Computed values

antimony pentachloride in C2/m, monoclinic
functional: r2SCAN+D4
volume of the conventional unit cell: 672.7 Å³
number of formula units Z: 4
volume per atom: 28.03 Å³

Zr6Ga2O in Fm-3m, cubic
functional: DFT-r2SCAN
volume of the conventional unit cell: 681.1 Å³
number of atoms in the cell: 36
volume per atom: 18.92 Å³

rock-salt chromium nitride in Fm-3m, cubic
functional: vdW-DF2
volume of the conventional unit cell: 75.60 Å³
number of atoms in the cell: 8
volume per atom: 9.450 Å³

CoTaSi2 in Pnma, orthorhombic
functional: DFT-PBE
volume of the conventional unit cell: 219.0 Å³
number of formula units Z: 4

Mn2Se3 in R-3, rhombohedral
functional: DFT-r2SCAN
volume of the conventional unit cell (hexagonal axes, Z = 6): 642.9 Å³

hydrogen chloride phase III
functional: r2SCAN+rVV10
volume of the conventional unit cell (8 atoms): 144.0 Å³

ScZrZn6 in Amm2
functional: DFT-r2SCAN
volume of the conventional unit cell (16 atoms): 256.5 Å³
volume per atom: 16.03 Å³

BiAsSe3 in R3m, rhombohedral
functional: rev-vdW-DF2
volume of the conventional unit cell (hexagonal axes): 388.5 Å³
number of formula units Z: 3

Cu4Ge2SeSTe4 in Cm, monoclinic
functional: PET-OMAD-S (machine-learned potential)
volume of the conventional unit cell (24 atoms): 575.2 Å³

yttrium tetraboride in P4/mbm, tetragonal
functional: DFT-HSE06
volume of the conventional unit cell (Z = 4): 200.8 Å³
volume per atom: 10.04 Å³

alpha-molybdenum trioxide in Pnma, orthorhombic
functional: rev-vdW-DF2
volume of the conventional unit cell (16 atoms): 204.3 Å³
volume per atom: 12.77 Å³

Ba2MoO5 in Pnma
functional: r2SCAN+U
volume of the conventional unit cell: 489.0 Å³
number of atoms in the cell: 32

MnIr2Ge in Fm-3m, cubic
functional: WC
volume of the conventional unit cell: 223.3 Å³
number of formula units Z: 4
volume per atom: 13.96 Å³

BaAl2B2O7 in R32, rhombohedral
functional: DFT-r2SCAN
volume of the conventional unit cell (hexagonal axes, 36 atoms): 535.7 Å³
volume per atom: 14.88 Å³

LiBiSn2O6 in R3
functional: SevenNet-0 (machine-learned potential)
volume of the conventional unit cell (hexagonal axes): 390.3 Å³
number of formula units Z: 3

lithium niobate in P4mm, tetragonal
functional: PET-OMAD-S (machine-learned potential)
volume of the conventional unit cell: 62.36 Å³
number of atoms in the cell: 5

VMo8 in I4/mmm, tetragonal
functional: DFT-r2SCAN
volume of the conventional unit cell: 276.5 Å³
number of atoms in the cell: 18

Ga6N5P in Cm, monoclinic
functional: MACE-MPA-0 (machine-learned potential)
volume of the conventional unit cell (Z = 2): 313.2 Å³

SnPbF4 in P4/mmm
functional: PET-MAD-S 1.6 (machine-learned potential)
volume of the conventional unit cell: 101.1 Å³
number of atoms in the cell: 6

CaAl2Si2 in P-3m1, trigonal
functional: DFT-PBEsol
volume of the conventional unit cell (5 atoms): 103.0 Å³
volume per atom: 20.61 Å³

MgPdAuZn in Pmmm, orthorhombic
functional: DFT-r2SCAN
volume of the conventional unit cell (Z = 1): 62.16 Å³

tungsten diarsenide in P6222, hexagonal
functional: revTPSS
volume of the conventional unit cell (Z = 3): 142.3 Å³
volume per atom: 15.81 Å³

BaSrPt2Al12 in I4/mmm, tetragonal
functional: PET-MAD-S 1.6 (machine-learned potential)
volume of the conventional unit cell: 650.3 Å³
number of formula units Z: 2
volume per atom: 20.32 Å³

BaPtBiO6 in P312, trigonal
functional: TM
volume of the conventional unit cell (9 atoms): 148.3 Å³

Ba2N2F in C2/c
functional: DFT-r2SCAN
volume of the conventional unit cell (Z = 4): 396.3 Å³
volume per atom: 19.82 Å³

Cu2HgSnS4 in I-42m, tetragonal
functional: SevenNet-l3i5 (machine-learned potential)
volume of the conventional unit cell (Z = 2): 351.0 Å³
volume per atom: 21.94 Å³

PbSnTe2 in P4/mmm, tetragonal
functional: r2SCAN+SOC
volume of the conventional unit cell: 134.5 Å³
number of formula units Z: 1

KY2AgTe4 in Cmcm, orthorhombic
functional: r2SCAN+rVV10
volume of the conventional unit cell (32 atoms): 1022 Å³

W2GeSi in P-6m2, hexagonal
functional: DFT-PBE
volume of the conventional unit cell: 62.39 Å³
number of formula units Z: 1

Sc3Al in P63/mmc, hexagonal
functional: DFT-r2SCAN
volume of the conventional unit cell: 174.5 Å³
number of atoms in the cell: 8

Sr2MgAg in R3m
functional: DFT-HSE06
volume of the conventional unit cell (hexagonal axes, Z = 3): 475.5 Å³

WSSe in P3m1
functional: GFN1-xTB (tight binding)
volume of the conventional unit cell: 214.3 Å³
number of atoms in the cell: 12